DFT results

Crystal, Symmetry, Theory, Remark, Result
chalcopyrite InCuTe₂, -, r2SCAN with spin–orbit coupling, "The undoped crystal's own electrons and holes change the coefficient by 10 μV/K or more up to 10¹⁸ per cm³ at 600 K and up to 10¹⁹ at 900 K, and the second set's often at heavier doping and lower temperature too. Those values, of which some even have their sign reversed, hang on the gap, and on giving electrons and holes the same relaxation time. r2SCAN usually makes a gap too narrow. HSE06 gives these bands a gap of 0.80 eV", Seebeck coefficient at zero doping and T = 300 K -389 μV K⁻¹; Seebeck coefficient at zero doping and T = 600 K -192 μV K⁻¹; Seebeck coefficient at zero doping and T = 900 K -139 μV K⁻¹
ordered CdTe₀.₂₅Se₀.₇₅, R3m, HSE06 with spin–orbit coupling, -, Seebeck coefficient at zero doping and T = 600 K -310 μV K⁻¹; Seebeck coefficient at zero doping and T = 900 K -236 μV K⁻¹
BiSe₂, C2/m, r2SCAN with spin–orbit coupling, "The undoped crystal's own electrons and holes change the coefficient by 10 μV/K or more up to 10¹⁸ per cm³ at 600 K and up to 10¹⁹ at 900 K, and the second set's often at heavier doping and lower temperature too. Those values hang on the gap, and on giving electrons and holes the same relaxation time. r2SCAN usually makes a gap too narrow. HSE06 gives these bands a gap of 0.70 eV", Seebeck coefficient at zero doping and T = 300 K -100 μV K⁻¹; Seebeck coefficient at zero doping and T = 600 K -8 μV K⁻¹; Seebeck coefficient at zero doping and T = 900 K 24 μV K⁻¹
La3Ga4Cl, I4/mcm, HSE06 with spin–orbit coupling, -, undoped a-axis Seebeck coefficient at 300 K 4 μV K⁻¹; undoped a-axis Seebeck coefficient at 600 K 10 μV K⁻¹; undoped a-axis Seebeck coefficient at 900 K 16 μV K⁻¹; Seebeck tensor component S_cc at 300 K without doping -17 μV K⁻¹; Seebeck tensor component S_cc at 600 K without doping -22 μV K⁻¹; Seebeck tensor component S_cc at 900 K without doping -22 μV K⁻¹
SnIn₂MgAs₄, I4̄2m, r2SCAN with spin–orbit coupling, "The undoped crystal's own electrons and holes change the coefficient by 10 μV/K or more up to 10¹⁸ per cm³ at 600 K and up to 10¹⁹ at 900 K, and the second set's often at heavier doping and lower temperature too. Those values hang on the gap, and on giving electrons and holes the same relaxation time. r2SCAN usually makes a gap too narrow. HSE06 gives these bands a gap of 0.85 eV", Seebeck coefficient at zero doping and T = 300 K -761 μV K⁻¹; Seebeck coefficient at zero doping and T = 600 K -361 μV K⁻¹; Seebeck coefficient at zero doping and T = 900 K -229 μV K⁻¹
TiP2, Pnma, r2SCAN with spin–orbit coupling, "The undoped crystal's own electrons and holes change the coefficient by 10 μV/K or more up to 10²¹ per cm³ at 300 K, up to 10²¹ at 600 K and up to 10²¹ at 900 K, and the second set's often at heavier doping and lower temperature too. Those values, of which some even have their sign reversed, hang on the overlap, and on giving electrons and holes the same relaxation time. r2SCAN can close a real gap", Seebeck coefficient at zero doping and T = 300 K -5 μV K⁻¹; Seebeck coefficient at zero doping and T = 600 K -20 μV K⁻¹; Seebeck coefficient at zero doping and T = 900 K -26 μV K⁻¹
Cs2SiAs2, Ibam, r2SCAN with spin–orbit coupling, -, Seebeck coefficient at zero doping and T = 900 K -100 μV K⁻¹
Sc₂GeTe₄, C2/m, r2SCAN with spin–orbit coupling, "The undoped crystal's own electrons and holes change the coefficient by 10 μV/K or more up to 10¹⁹ per cm³ at 600 K and up to 10²⁰ at 900 K, and the second set's often at heavier doping and lower temperature too. Those values, of which some even have their sign reversed, hang on the gap, and on giving electrons and holes the same relaxation time. r2SCAN usually makes a gap too narrow. HSE06 gives these bands a gap of 0.66 eV", zero-doping Seebeck coefficient at 300 K in the third most conductive principal direction -285 μV K⁻¹; zero-doping Seebeck coefficient at 600 K in the third most conductive principal direction -311 μV K⁻¹; zero-doping Seebeck coefficient at 900 K in the third most conductive principal direction -269 μV K⁻¹